Computed values

[r2SCAN] Na2 O3 S1 in P-3, trigonal: shortest S–O bond length = 1.53 Å, shortest Na–O bond length = 2.32 Å
[PBEsol] As5 Ga6 Sb1 in Pm, monoclinic, neutral As vacancy defect (Vac_As) (site 2 of 5), supercell size: 48 atoms, reference: pure elements: ΔEf = 3.0 eV
[r2SCAN] Pt2 Sc1 Sr1 Zn1 in I-4m2, tetragonal: mean Bader charge on strontium atoms = 1.40 e, mean Bader charge on scandium atoms = 1.58 e, mean Bader charge on platinum atoms = -1.55 e, mean Bader charge on zinc atoms = 0.13 e
[rVV10] ordered Zr0.2Ti0.8S2 in P-3m1, trigonal: Hill shear modulus = 27.01 GPa, Hill Young's modulus EH = 66.53 GPa, elastic modulus C11 = 137.0 GPa, elastic modulus C12 = 30.20 GPa, elastic modulus C13 = 12.21 GPa, elastic modulus C33 = 45.75 GPa